Calculated properties

| Formula | Symmetry | Theory | Remark | Result |
|---|---|---|---|---|
| ZnBeSi2As4 | #82 | r²SCAN+rVV10 | - | unit cell volume (Z = 2) 319.9 Å³ |
| N | #194 | rev-vdW-DF2 | doubtful: two programs disagree under rev-vdW-DF2 | unit cell volume 85.86 Å³; number of atoms in the cell 4; volume per atom 21.46 Å³ |
| L12 TaRh3 | - | HSE06 | - | unit cell volume 56.80 Å³; number of formula units Z 1; volume per atom 14.20 Å³ |
| Y2Si3Ge | #20 | PBEsol | - | unit cell volume 463.2 Å³; number of formula units Z 4; volume per atom 19.30 Å³ |
| MnPSe3 | #148 | rev-vdW-DF2 | - | unit cell volume (hexagonal axes) 687.0 Å³; number of formula units Z 6 |
| δ-HfN | - | PBE | - | unit cell volume 93.80 Å³; number of atoms in the cell 8 |
| HfIrSb | #111 | LDA | - | unit cell volume (12 atoms) 248.4 Å³ |
| rock-salt PbSe | Fm-3m | PBE | - | unit cell volume 239.2 Å³; number of atoms in the cell 8 |
| TaHfCN | #25 | rVV10 | - | unit cell volume (8 atoms) 97.17 Å³ |
| HfZrGe2O8 | C222 | SevenNet-0+D3(BJ) (machine-learned potential) | - | unit cell volume (24 atoms) 303.6 Å³ |
| ZnCr5Se8 | #216 | r2SCAN | - | unit cell volume (Z = 4) 1182 Å³; volume per atom 21.11 Å³ |
| YTaSe5S | #6 | r²SCAN+D3(BJ) | - | unit cell volume (8 atoms) 186.0 Å³ |
| LiTlO | #166 | rev-vdW-DF2 | - | unit cell volume (hexagonal axes) 282.8 Å³; number of formula units Z 6 |
| PbFCl-type LaOCl | - | PW91 | - | unit cell volume (Z = 2) 119.6 Å³ |
| Ti5Mo | P-3m1 | LDA | - | unit cell volume (6 atoms) 92.92 Å³; volume per atom 15.49 Å³ |
| LaInZnTe2Se | #6 | r2SCAN | - | unit cell volume (Z = 2) 414.1 Å³ |
| Sr2HfS4 | #139 | r²SCAN+rVV10 | - | unit cell volume 357.7 Å³; number of atoms in the cell 14 |
| Ru2RhAl3 | #164 | MACE-MPA-0 (machine-learned potential) | - | unit cell volume 81.32 Å³; number of atoms in the cell 6 |
| Be19SiN10S2 | #194 | r2SCAN | - | unit cell volume (64 atoms) 504.3 Å³ |
| HfVPtS6 | #156 | rVV10 | - | unit cell volume (Z = 1) 181.1 Å³; volume per atom 20.12 Å³ |
| MnCr2As2O10 | #70 | PBE+U | - | unit cell volume 1424 Å³; number of atoms in the cell 120 |
| Ag9Cu3Sn4 | Pm | r2SCAN | - | unit cell volume (Z = 1) 283.2 Å³ |
| Mg4Cu15Ag5CdZn15 | #166 | r2SCAN | - | unit cell volume (hexagonal axes, 120 atoms) 1664 Å³ |
| NbTa2NiAl8 | #69 | SevenNet-0 (machine-learned potential) | - | unit cell volume (96 atoms) 1503 Å³ |
| PbMg2Se2Te | #156 | r2SCAN | - | unit cell volume 151.1 Å³; number of formula units Z 1 |
| Cs4BeP2 | R-3m | HSE06 | - | unit cell volume (hexagonal axes) 859.1 Å³; number of formula units Z 3 |
| Cr2S3Se | P3m1 | vdW-DF2 | - | unit cell volume (6 atoms) 114.0 Å³ |
| YAgTe2 | P3m1 | PBEsol | - | unit cell volume 122.0 Å³; number of atoms in the cell 4 |
| Fe2RhPt4Cu | #99 | r2SCAN | - | unit cell volume 112.0 Å³; number of atoms in the cell 8 |
| Hg5S4Se | #8 | WC | - | unit cell volume 528.6 Å³; number of formula units Z 2 |
| CoPt3 | Pm-3m | PET-OMat-S (machine-learned potential) | - | unit cell volume 58.52 Å³; number of atoms in the cell 4 |
| Ru2Co2NiAl5 | #38 | PBEsol | - | unit cell volume 243.8 Å³; number of formula units Z 2 |